DFT results

Compound, Symmetry, System, Theory, Remark, Result, expt.
palladium sulfide, "P6_3/mmc, no. 194", -, PET-OMat-S (machine-learned potential), -, lowest zone-center optical phonon frequency (negative if imaginary) 90.61 1/cm, -
sodium telluride, "Fm-3m, no. 225", -, DFT (PBEsol), -, lowest zone-center optical phonon frequency (negative if imaginary) 139.0 1/cm; average lattice thermal conductivity at 300 K 3.623 W/(m K); orientation-averaged phonon thermal conductivity at 300 K for isotopically pure material 3.658 W/(m K), -
PdIn, "P-6m2, no. 187", -, DFT (r2SCAN), -, lowest zone-center optical phonon frequency (negative if imaginary) 118.0 1/cm, -
Si3C2Ge, "I-4m2, no. 119", -, DFT (PBE), -, lowest zone-center optical phonon frequency (negative if imaginary) 121.4 1/cm, -
MoSeTe, R3m, -, PET-OMat-S+D3(BJ) (machine-learned potential), -, lowest zone-center optical phonon frequency (negative if imaginary) 142.1 1/cm; average lattice thermal conductivity at 300 K 19.44 W/(m K); phonon thermal conductivity perpendicular to the c-axis at 300 K 27.37 W/(m K); lattice contribution to the c-axis thermal conductivity at 300 K 3.587 W/(m K); orientation-averaged phonon thermal conductivity at 300 K for isotopically pure material 20.96 W/(m K), -
FeNiPBr, -, "two-dimensional (2D) nanosheet, in-plane uniaxial ε = -1.6%, ⊥ shortest lattice translation", DFT (PBEsol), -, lowest zone-center optical phonon frequency (negative if imaginary) 81.70 1/cm, -
Na2O, Fm-3m, -2% uniaxial strain along [001], DFT (PBEsol), -, lowest zone-center optical phonon frequency (negative if imaginary) 238.1 1/cm; average lattice thermal conductivity at 300 K 8.701 W/(m K); phonon thermal conductivity perpendicular to the c-axis at 300 K 8.946 W/(m K); lattice contribution to the c-axis thermal conductivity at 300 K 8.211 W/(m K); orientation-averaged phonon thermal conductivity at 300 K for isotopically pure material 8.702 W/(m K), -
lithium borocarbide, "P6_3/mmc, no. 194", under 3 GPa pressure, PET-MAD-S 1.6 (machine-learned potential), -, lowest zone-center optical phonon frequency (negative if imaginary) 179.8 1/cm; average lattice thermal conductivity at 300 K 83.25 W/(m K); phonon thermal conductivity perpendicular to the c-axis at 300 K 115.0 W/(m K); lattice contribution to the c-axis thermal conductivity at 300 K 19.66 W/(m K); orientation-averaged phonon thermal conductivity at 300 K for isotopically pure material 95.75 W/(m K), -
MoTiNb, "I4mm, no. 107", -, DFT (r2SCAN), -, lowest zone-center optical phonon frequency (negative if imaginary) 127.9 1/cm, -
Al2GeO5, Pnma, -, rigid-ion Morse (force field), -, lowest zone-center optical phonon frequency (negative if imaginary) 90.64 1/cm, -
alpha-magnesium, -, -, DFT (PBEsol), doubtful, lowest zone-center optical phonon frequency (negative if imaginary) 128.2 1/cm, -
Ga2Li, "Fm-3m, no. 225", -, DFT (PBEsol), -, lowest zone-center optical phonon frequency (negative if imaginary) 112.1 1/cm, -
half-Heusler NiHfSi, -, -, PET-OMat-S (machine-learned potential), -, lowest zone-center optical phonon frequency (negative if imaginary) 241.6 1/cm, -
rutile SnO2, P42/mnm, +3% biaxial strain in the (001) plane, DFT (PBEsol), -, lowest zone-center optical phonon frequency (negative if imaginary) 127.5 1/cm; average lattice thermal conductivity at 300 K 32.54 W/(m K); phonon thermal conductivity perpendicular to the c-axis at 300 K 23.76 W/(m K); lattice contribution to the c-axis thermal conductivity at 300 K 50.10 W/(m K); orientation-averaged phonon thermal conductivity at 300 K for isotopically pure material 34.21 W/(m K), "unstrained SnO2 (P42/mnm): thermal conductivity 30.3 W/(m K) (ceramic, 311 K, 98% SnO2, bulk density 6.62 g/cm3); unstrained SnO2 (rutile, P42/mnm): thermal conductivity 55 W/(m K) (in the basal plane); unstrained SnO2 (tetragonal, P42/mnm): thermal conductivity 51.4 W/(m K) (single crystal, along c, 298 K, laser flash)"
NbHfC2, "P-3m1, no. 164", -, SevenNet-l3i5 (machine-learned potential), -, lowest zone-center optical phonon frequency (negative if imaginary) 72.12 1/cm, -
VTa2N3, "P-6, no. 174", -, DFT (PBEsol), -, lowest zone-center optical phonon frequency (negative if imaginary) 151.4 1/cm; phonon-limited basal-plane resistivity at 300 K 17.00 uOhm cm; phonon-limited resistivity along the c axis at 300 K 20.11 uOhm cm; EPC constant λ 0.138; average distance an electron travels between collisions at 300 K 18.61 nm, -
PtNi2Ti, "Fm-3m, no. 225", -, SevenNet-0 (machine-learned potential), -, lowest zone-center optical phonon frequency (negative if imaginary) 95.33 1/cm, -
PtZrGe, "F-43m, no. 216", -, DFT (PBE), -, lowest zone-center optical phonon frequency (negative if imaginary) 171.1 1/cm, -
ZnLa, "Pm-3m, no. 221", biaxially strained by -1.5% in the (110) plane, DFT (PBEsol), -, lowest zone-center optical phonon frequency (negative if imaginary) 118.9 1/cm, -
In3AlAs4, "P-43m, no. 215", with the lattice vectors of AlGa3As4, DFT (PBEsol), -, lowest zone-center optical phonon frequency (negative if imaginary) -31.25 1/cm, -
Al2ScInN4, P4mm, -, PET-OMAD-S (machine-learned potential), -, lowest zone-center optical phonon frequency (negative if imaginary) 14.03 1/cm, -
strontiofluorite (strontium fluoride), -, -, DFT (LDA), -, lowest zone-center optical phonon frequency (negative if imaginary) 240.4 1/cm, -
indium phosphide, -, -2% [111] uniaxial strain, PET-OMat-S+D3(BJ) (machine-learned potential), -, lowest zone-center optical phonon frequency (negative if imaginary) 299.8 1/cm, -
L12 Cu3Pt, -, biaxially strained by -0.75% in the (111) plane, SevenNet-l3i5 (machine-learned potential), -, lowest zone-center optical phonon frequency (negative if imaginary) 125.3 1/cm, -